First-principles data

r2SCAN+rVV10 predicts that amorphous germanium-antimony-sulfur (19 at.% Ge, 49 at.% Sb and 32 at.% S) (remark: a learned potential made the glass; this method failed its lab check; its conductivities tend to be low) has a vibrational thermal conductivity at 600 K in the Allen–Feldman model of 0.164 W/(m·K).

hybrid DFT (HSE06) gives the (As_Te + As_Te) complex in zinc-blende cadmium(II) telluride in F-43m (remark: a lower state of As_Te–As_Te(+1) may be missing) a (+/2+) thermodynamic transition level above the valence band edge of 0.19 eV and a (+/2+) thermodynamic transition level below the conduction band edge of 1.32 eV.

Boltzmann equation in PET-MAD, on a structure that the potential relaxed and DFT didn't predicts that GeSn₂Te₃ in P3m1 (temperature: 300) has a direction-averaged lattice thermal conductivity at 300 K from the phonon BTE with a machine-learning interatomic potential of 1.17 W/(m·K), a κ_L along the highest-κ_L direction (BTE, MLIP, 300 K) of 1.34 W/(m·K), a lowest directional lattice thermal conductivity at 300 K from the Boltzmann transport equation with a machine-learning interatomic potential of 0.83 W/(m·K), a ratio of maximum to minimum directional lattice thermal conductivity at 300 K from the Boltzmann transport equation with a machine learning interatomic potential of 1.61, a Tr(κ_L)/3 of the isotope-pure crystal at 300 K from the phonon Boltzmann equation with an ML interatomic potential of 1.18 W/(m·K) and an average phonon broadening relative to mode frequency at 300 K from the BTE with a machine-learning force field of 3.64 %.

r2SCAN+rVV10 predicts that NiSe₃Si in C2/m has a phonon contribution to the Helmholtz free energy (T = 50 K) of 38 meV/atom, a phonon contribution to the Helmholtz free energy (T = 100 K) of 34 meV/atom, a phonon contribution to the Helmholtz free energy (T = 200 K) of 16 meV/atom, a phonon contribution to the Helmholtz free energy (T = 298 K) of -12 meV/atom, a phonon contribution to the Helmholtz free energy (T = 600 K) of -139 meV/atom and a phonon contribution to the Helmholtz free energy (T = 1000 K) of -366 meV/atom.

DFT (r2SCAN) predicts that Ag₅La₄Rh₂ in P2/m has a mean Bader atomic volume of lanthanum of 22.9 Å^3, a mean Bader atomic volume of rhodium of 22.9 Å^3 and a mean Bader atomic volume of silver of 26.5 Å^3.

DFT (r2SCAN) gives magnesium monoxide in R-3m a phonon contribution to the Helmholtz free energy (T = 50 K) of 74 meV/atom, a phonon contribution to the Helmholtz free energy (T = 100 K) of 73 meV/atom, a phonon contribution to the Helmholtz free energy (T = 200 K) of 69 meV/atom, a phonon contribution to the Helmholtz free energy (T = 298 K) of 58 meV/atom, a phonon contribution to the Helmholtz free energy (T = 600 K) of -10 meV/atom and a phonon contribution to the Helmholtz free energy (T = 1000 K) of -156 meV/atom.

DFT (r2SCAN) predicts that Nb5N4 in P321 has a net magnetization of 0.00 μ_B/atom.

hybrid DFT (HSE06) gives Cd_Si in a-SiO₂ (remark: this method failed its lab check; a learned potential made the glass; HSE06 spreads holes too much in silica) a standard deviation of the (0/-1) charge transition level above the VBM across sites of 0.31 eV and a standard deviation of the (-1/-2) charge transition level above the VBM across sites of 0.33 eV.

DFT (r2SCAN) gives LiBa2Al(CN2)4 in P212121 a modulus of rigidity of 19.9 GPa, an elastic modulus (E) of 52.3 GPa, a Poisson ratio of 0.31, a crystal density of 3.22 g/cm^3, an incompressibility K of 44.5 GPa and a universal elastic anisotropy index of 0.52.

PET-MAD-S 1.6+D3(BJ) (machine-learned potential) gives InS₃Si in P-31m (+0.5% biaxial strain in the (0001) plane) (remark: without LO-TO splitting) a highest Γ-point phonon frequency of 612 1/cm.

hybrid DFT (HSE06) predicts that BaBiRuO6 in P312 has a computed VBM–CBM gap of 2.12 eV.

r2SCAN+rVV10 predicts that a-Ga₁₂.₂Sn₁₁.₄Zn₈Zr₆.₅O₆₂ (remark: a learned potential made the glass) has a harmonic specific heat at 500 K of 0.518 J/(g K) and a harmonic specific heat at 600 K of 0.535 J/(g K).

DFT (PBEsol) gives N₂OSr₃Zn in P4/mmm a hole eff. mass (directional harmonic avg.) of 0.633 m₀, a Voigt–Reuss–Hill shear modulus of 43.79 GPa, a polycrystalline Young's modulus (Hill) of 110.8 GPa, a C11 of 136.5 GPa and a C12 of 40.66 GPa.

r2SCAN+rVV10 gives Ba₃InNdS₆ in R-3c a V/N of 27.1 Å³/atom.

PET-MAD-S 1.6 (machine-learned potential) gives BaO₈V₅ in P4/m (remark: without LO-TO splitting) a highest Γ-point phonon frequency of 628 1/cm.

DFT (r2SCAN) gives N₂OSc₃ in Immm a free-carrier plasma energy without interband screening of 5.22 eV, a lowest of the three principal unscreened plasma energies of 5.12 eV, an energy of the lowest-lying plasmon of 2.15 eV, an above-plasmon transparency window width of 1.13 eV, a −ε_1/ε_2 at 633 nm of 1.9 and a solar absorptance α_s (opaque) of 39 %.

DFT (r2SCAN) gives CrSiZr in I4/mmm a Zr-4d N(E_F) per eV per Zr atom of 0.53, a Cr-3d N(E_F) per eV per Cr atom of 0.51 and a Si-3p N(E_F) per eV per Si atom of 0.10.

r2SCAN+rVV10 gives Sb₂Se(0001) in P-3m1 an E_surf of 0.21 J/m².

r2SCAN+rVV10 gives CCr₂La₂Si₂ in I4/mmm a V/N of 18.5 Å³/atom.

r2SCAN+rVV10 gives ReI3 in P21/m a rhenium 5d occupation number per atom of 5.6, a rhenium 5d band centre (filled states only, valence band top at zero) of -3.06 eV, an iodine 5p occupation number per atom of 5.1 and an iodine 5p band centre (filled states only, valence band top at zero) of -2.29 eV.

r2SCAN+rVV10 predicts that Ba6Ge2NF in P21/c has an electron band mass of 0.63 m₀.

MS1 gives BaCuSr₂(11-20) in R-3m (10.9 Å film) (remark: doubtful: it includes the strain energy of another functional's geometry) an E_surf of 0.45 J/m².

DFT (r2SCAN) predicts that Ti2NiCu in Pmm2 has a Ti-3d N(E_F) per eV per Ti atom of 0.71, a Ni-3d N(E_F) per eV per Ni atom of 0.39 and a Cu-3d N(E_F) per eV per Cu atom of 0.090.

DFT (r2SCAN) predicts that TiCu2Al3 in Cmmm has a plasma frequency of 5.18 eV, a Fermi velocity v_F (rms) of 5.43 ×10⁵ m/s, a ρ_0λ product of 11.1 ×10⁻¹⁶ Ω m², a ħω_p,min of 3.50 eV, a maximum plasma energy ħω_p of 6.59 eV and a product of resistivity and electron mean free path along the most favourable axis of 6.86 ×10⁻¹⁶ Ω m².

DFT (r2SCAN) gives Si₂TeTi₅ in I4/mcm an interband imaginary permittivity ε″ at 3 eV of 13 and an interband imaginary permittivity ε″ at 5 eV of 8.7.

hybrid DFT (HSE06) predicts that Li₂PbSe₄Si in Cm has a computed VBM–CBM gap of 2.44 eV.

DFT (r2SCAN) gives AlO₆PaPd in P312 an electron band mass of 4.40 m₀.

r2SCAN and r2SCAN+rVV10 gives cinnabar (HgS) in P3221 (remark: signs depend on the cell's orientation) a 11 component of the linear electro-optic tensor r of 4.70 pm/V and a 41 component of the linear electro-optic tensor r of -1.21 pm/V.

r2SCAN+rVV10 gives Ga₄Sb₂SnTe in I-42m a formation energy per atom of -0.19 eV/atom.

r2SCAN+rVV10 gives simple cubic elemental antimony an ε_1 at 633 nm of -41 and an Im(ε) at 633 nm of 9.4.

DFT (r2SCAN) gives Al₄Cu₃La₂Pd in P-4m2 a V/N of 18.9 Å³/atom.

DFT (r2SCAN) gives Be₁₄Mn₃Zr₂ in R-3m a crystal density of 3.92 g/cm^3, an energy relative to competing phases of 137 meV/atom, a cohesive energy E_c of 4.02 eV/atom and a Fermi-level density of states of 0.36 per eV per atom.